First-principles data

| Crystal | Space group | Case | Functional | Result |
|---|---|---|---|---|
| Au<sub>2</sub>Mg<sub>3</sub> | P-3m1, #164 | - | DFT-r2SCAN | CIELAB lightness L* 86; a* (CIELAB colour) -6; CIE 1976 b* coordinate 1; CIELAB chroma C* 6 |
| NaCd2AlS4 | I-42m | - | DFT-PBEsol | harmonic mean of the directional hole effective masses 0.798 m_0; polycrystalline shear modulus in the Voigt-Reuss-Hill approximation 15.36 GPa; isotropic Young's modulus in the Voigt–Reuss–Hill (VRH) scheme 41.85 GPa; c<sub>11</sub> 75.96 GPa; c<sub>12</sub> 45.81 GPa |
| BiCd<sub>2</sub>Rb<sub>2</sub>As | P4mm, #99 | - | r2SCAN+rVV10 | electron effective mass in the ab plane 0.13 m_0; electron effective mass along c 3.3 m_0 |
| ScY<sub>2</sub>LaS<sub>4</sub> | P2/m, #10 | - | DFT-r2SCAN | bulk modulus 94 GPa |
| GaPO<sub>3</sub>S | P1, #1 | T = 300 K | DFT-r2SCAN | median heat-carrier speed 2.9 km s⁻¹ |
| GaMgCsF<sub>6</sub> | Imma, #74 | - | DFT-r2SCAN | electric field gradient V<sub>zz</sub> at Cs 0.78 ×10²¹ V/m²; (V<sub>xx</sub> − V<sub>yy</sub>)/V<sub>zz</sub> at the Cs site 0.89; absolute value of eQV_zz/h at the cesium nucleus 0.065 MHz; highest nuclear quadrupole resonance frequency of cesium 0.013 MHz; electric field gradient V<sub>zz</sub> at Mg -1.39 ×10²¹ V/m²; (V<sub>xx</sub> − V<sub>yy</sub>)/V<sub>zz</sub> at the Mg site 0.03 |
| NaGeCl<sub>3</sub> | R3c, #161 | - | PET-OMat-S (machine-learned potential) | lowest Γ-point phonon frequency excluding acoustic modes (imaginary reported as negative) 35.41 cm^-1 |
| MoV<sub>3</sub>K<sub>2</sub>F<sub>12</sub> | R-3m, #166 | - | r2SCAN+U | formation energy -3.0 eV atom⁻¹ |
| CaFe2O4-type Gd<sub>2</sub>BaO<sub>4</sub> | - | (001) slab, top layer O, then O and Ba | DFT-r2SCAN | displacement of surface oxygen atoms away from the middle of the slab -0.27 angstrom |
| Zn<sub>8</sub>Fe<sub>4</sub>Sc | I4/mmm, #139 | - | DFT-r2SCAN | interband imaginary permittivity ε″ at 0.5 eV 66; interband imaginary permittivity ε″ at 0.75 eV 45; interband imaginary permittivity ε″ at 1 eV 35; interband imaginary permittivity ε″ at 1.25 eV 28; interband imaginary permittivity ε″ at 1.5 eV 25; interband imaginary permittivity ε″ at 2 eV 21 |
| Hf2TiGa | P4/mmm | - | DFT-r2SCAN | Hf 5d PDOS per atom integrated over occupied states 3.2; occupied Hf 5d band centre relative to E<sub>F</sub> -1.80 eV; Ti 3d PDOS per atom integrated over occupied states 2.8; occupied Ti 3d band centre relative to E<sub>F</sub> -1.31 eV; Ga 4s PDOS per atom integrated over occupied states 1.1; occupied Ga 4s band centre relative to E<sub>F</sub> -7.12 eV |
| LaSi | Cmcm, #63 | (010) slab | DFT-r2SCAN | surface energy 0.7 J m⁻² |